Simulation summary

Compound; Symmetry; Theory; Remark; ΔE_mix vs. Cmmm Ta₃Rh₅ and Cmmm Ta₃Co₅ [meV per atom]
orthorhombic Ta₃Co₄Rh; No. 65; DFT (LDA); doubtful: it includes the strain energy of another functional's geometry; 7.653